Computed values

Q: What does r2SCAN give for chalcopyrite ZnGeAs₂?
A: The e-ph coupling parameter for 0.1 doped holes per atom using the r²SCAN functional is 0.35, the logarithmic average frequency of the Eliashberg function α²F(ω) from r2SCAN with 0.1 doped holes per atom is 14.7 meV, the r2SCAN superconducting transition temperature from anisotropic theory with 0.1 holes per atom is 0.3 K and the superconducting Tc at 0.1 holes/atom (r2SCAN) is 0.3 K.

Task: estimate the r2SCAN result for stannite Cu₂ZnSiTe₄.
Answer: e-ph coupling parameter for 0.1 doped holes per atom using the r²SCAN functional 0.30, logarithmic average frequency of the Eliashberg function α²F(ω) from r2SCAN with 0.1 doped holes per atom 10.1 meV, r2SCAN superconducting transition temperature from anisotropic theory with 0.1 holes per atom 0.0 K and superconducting Tc at 0.1 holes/atom (r2SCAN) 0.0 K